In experiments on WC (P-6m2), the heat capacity is 35.7 J/(mol K) (298 K). We ran r²SCAN on hexagonal WC [P-6m2] and found that its C_v(50 K) is 3.2 J/(mol K), its C_v(100 K) is 13.0 J/(mol K), its C_v(200 K) is 26.2 J/(mol K), its C_v(298 K) is 34.8 J/(mol K), its C_v(600 K) is 45.0 J/(mol K) and its C_v(1000 K) is 48.0 J/(mol K).

When FeAl2Se3S [P1] is calculated with r²SCAN, the C_v(50 K) is 46.2 J/(mol K), the C_v(100 K) is 93.1 J/(mol K), the C_v(200 K) is 140.0 J/(mol K), the C_v(298 K) is 156.8 J/(mol K), the C_v(600 K) is 169.4 J/(mol K) and the C_v(1000 K) is 172.9 J/(mol K).